Simulation summary

[DFT-r2SCAN] CuSn with Pb on 2 of 10 Sn sites: volume change on forming from the elements = -4.25 %, heat of formation = -0.00859 eV/atom, energy above competing phases = 0.033 eV/atom